Simulation summary

When Sr2GdCu2GaO7 (Ima2) is calculated with r2SCAN, the energy offset ΔE to the next same-spin valence band is 0.00 eV. When the magnesium interstitial in HfO2 glass (mean over sites) is calculated with HSE06 (remark: this method failed its lab check; a learned potential made the glass; the carrier often lies away from the defect), the charge-state transition level (+2/+1) referenced to the VBM is 4.55 eV, the charge-state transition level (+2/+1) under the CBM is 1.07 eV, the charge-state transition level (+1/0) referenced to the VBM is 4.58 eV, the donor ionization energy (+1/0) is 1.03 eV, the charge-state transition level (+2/0) referenced to the VBM is 4.57 eV and the charge-state transition level (+2/0) under the CBM is 1.05 eV. When FrSrAt3 (Cmcm) is calculated with r2SCAN+rVV10, the computed electronic band gap is 3.32 eV. We ran PBEsol on HfZrN (P3m1) and found that its lowest Γ-point phonon frequency excluding acoustic modes (imaginary reported as negative) is 131.6 1/cm, its basal-plane ρe-ph at 300 K is 58.75 μΩ-cm, its phonon-limited electrical resistivity ρc at 300 K is 49.92 μΩ-cm, its electron-phonon mass enhancement parameter λ is 0.791 and its 300 K electron mean free path is 2.122 nm. We ran r2SCAN on the YMgCu2 (10-11) surface (P6_3/mmc) (a half layer of Mg termination above Y) and found that its outward shift δz of outer Mg atoms with respect to mid-slab is -0.26 angstrom. We ran r2SCAN on Ta2Fe5AlB2 (P4/mbm) and found that its total spin magnetization with SOC is 0.06 μB per formula unit. We ran r2SCAN+rVV10 with HSE06 band edges on the C(100) (Fd-3m)/HfZrO4(001) (P2_1) [ferroelectric hafnia (100)] heterojunction and found that its valence-band edge of C above that of HfZrO4 is 3.48 eV and its conduction-band edge of C above that of HfZrO4 is 3.07 eV. We ran r2SCAN+rVV10 with HSE06 band edges on the ZnSiO3(110) (C2/c)/RuSi(100) (P2_13) heterojunction and found that its valence-band edge of ZnSiO3 above that of RuSi is -3.67 eV and its conduction-band edge of ZnSiO3 above that of RuSi is 1.18 eV.